Simulation summary

Within r²SCAN, tetragonal EuHCl in P4/nmm is found to have a volume of 18.4 Å³/atom.